crystal & space group & theory & calculated band gap [eV] \\
\hline
tetragonal Ra3Y2O5Cl2 & I4/mmm, no. 139 & HSE06 hybrid DFT & 5.18 \\